{"compound": "CoIn2", "space_group": "No. 70", "system": "pressurized to 2.5 GPa", "method": "r2SCAN", "longest distance from Co to its first shell of neighbours [Å]": 2.729, "change in volume [%]": -2.386}